Simulation summary

| formula | space group | theory | magnetic moment at the Ba site [μ_B] |
|---|---|---|---|
| BaCa6Mg2 | C2/m | r²SCAN | 0.09 |